{"compound": "SrB2S4", "space_group": "R-3", "method": "r2SCAN meta-GGA", "conduction-band effective mass [m_e]": 1.70}
{"compound": "NbI2Cl2", "space_group": "Immm", "method": "r2SCAN's bands fitted to HSE06's (with spin-orbit coupling)", "HSE06+SOC band gap of the bands used [eV]": 1.77}
{"compound": "Ti4NbC3N2", "space_group": "No. 166", "method": "SevenNet-0 (machine-learned potential)", "remark": "without LO-TO splitting", "highest optical phonon frequency at Γ [cm⁻¹]": 619}
{"compound": "BaAu2Ga3", "space_group": "P6/mmm", "method": "r2SCAN meta-GGA", "average partial charge on barium by Bader partitioning [e]": 1.25, "average partial charge on gold by Bader partitioning [e]": -0.82, "average partial charge on gallium by Bader partitioning [e]": 0.13}
{"compound": "Rh3Sn", "space_group": "No. 194", "system": "(10-10) face, 9.6 Å slab", "method": "DFT-LDA", "near-Fermi-level density of states (DOS, window half-width ≈ 0.2 eV) [states/eV per atom]": 0.969}
{"compound": "NbTe", "space_group": "No. 194", "method": "rMS-RPBEl", "formation energy [eV per atom]": -0.17}
{"compound": "MgHgS2", "space_group": "No. 26", "method": "r2SCAN meta-GGA", "remark": "signs depend on the cell's orientation", "piezoelectric strain tensor component d15 [pC/N]": 22.1, "piezoelectric strain tensor component d24 [pC/N]": 15.4, "piezoelectric strain tensor component d31 [pC/N]": 6.3, "piezoelectric strain tensor component d32 [pC/N]": 6.0, "piezoelectric strain tensor component d33 [pC/N]": -10.7}
{"compound": "CaCu2F6", "space_group": "No. 12", "method": "r2SCAN meta-GGA", "energy above hull (E_hull) [meV/atom]": 48, "energy of cohesion [eV per atom]": 4.29, "D_calc [g/cm³]": 3.85}
{"compound": "CsRbNaBi", "space_group": "No. 164", "method": "r2SCAN meta-GGA", "r2SCAN Eg w/o SOC [eV]": 0.45}
{"compound": "Ag4TiSe4", "space_group": "No. 121", "method": "r2SCAN+rVV10 shifted to the HSE06 gap", "calculated onset energy in excess of the band gap Eg [eV]": 0.47, "photon energy at which the direct absorption coefficient reaches 10 μm⁻¹ [eV]": 2.64, "direct-transition absorption coefficient α(589 nm) [per μm]": 0.00, "ideal PCE at 0.5 μm absorber thickness (direct transitions only) [%]": 11.0}
{"compound": "BaCu2Se2", "space_group": "I4/mmm", "method": "r2SCAN + spin-orbit coupling", "remark": "The undoped crystal's own electrons and holes change the coefficient by 10 μV/K or more up to 10¹⁸ per cm³ at 600 K and up to 10¹⁹ at 900 K, and the second set's often at heavier doping and lower temperature too. Those values, of which some even have their sign reversed, hang on the gap, and on giving electrons and holes the same relaxation time. r2SCAN usually makes a gap too narrow. HSE06 gives these bands a gap of 1.16 eV", "undoped conductivity σ divided by scattering time τ at 300 K [×10¹⁸ per Ω m s]": 1.1e-05, "undoped conductivity σ divided by scattering time τ at 600 K [×10¹⁸ per Ω m s]": 0.019, "undoped conductivity σ divided by scattering time τ at 900 K [×10¹⁸ per Ω m s]": 0.29}
{"compound": "CsRbLa2O4", "space_group": "P-6m2", "method": "MS-PBEl", "formation energy [eV per atom]": -2.57}